Calculated properties

Calculations on CoFeS2 (Aem2) with r2SCAN+rVV10 yield an interlayer d-spacing of the bulk of 5.04 Å and a shortest interlayer contact of 3.59 Å.

With r2SCAN+rVV10, we obtain for AgNb2PS10 (C2/c) an interlayer d-spacing of the bulk of 12.03 Å and a shortest interlayer contact of 3.24 Å.